* monoclinic Ag4Cr3NiO8 in P2/m, #10: PBE+U cell volume (16 atoms) 187.5 Å³, volume per atom 11.72 Å³
* monoclinic Sn3Ge2 in C2, #5: DFT (r2SCAN) cell volume 1201 Å³, number of formula units Z 8, volume per atom 30.02 Å³